Simulation summary

* NbSn2SSe5 (space group P3m1), at 3 GPa: PBEsol+DMFT Sommerfeld constant 7.992 mJ/(mol K²)
* Ti2MoCo (space group Fm-3m): PBEsol+DMFT Sommerfeld constant 12.596 mJ/(mol K²)
* Co3FeHf2 (space group P63/mmc): PBEsol+DMFT Sommerfeld constant 46.332 mJ/(mol K²)
* TaCo2In (space group Fm-3m), (110) surface, 6.4 Å film: PBEsol+DMFT Sommerfeld constant 12.808 mJ/(mol K²)
* GaHfV (space group P4/nmm): PBEsol+DMFT Sommerfeld constant 7.908 mJ/(mol K²)
* AlNi (space group C2/m): PBEsol+DMFT Sommerfeld constant 2.046 mJ/(mol K²)
* C3Hf3NV (space group R3m): PBEsol+DMFT Sommerfeld constant 3.760 mJ/(mol K²)
* Al4Co8Nb3W (space group Pm-3m): PBEsol+DMFT Sommerfeld constant 106.77 mJ/(mol K²)
* AlCoMg2 (space group P63/mmc): PBEsol+DMFT Sommerfeld constant 10.872 mJ/(mol K²)
* Sc2FeCo3 (space group R-3m), +1.6% biaxial strain in the (0001) plane, other dimensions held: PBEsol+DMFT Sommerfeld constant 51.876 mJ/(mol K²)
* Br2Cl2CuTl2 (space group I4/mmm), (110)-plane biaxial strain: -1%: PBEsol+DMFT Sommerfeld constant 15.610 mJ/(mol K²)
* NiCu3Al2 (space group P-3m1): PBEsol+DMFT Sommerfeld constant 10.656 mJ/(mol K²)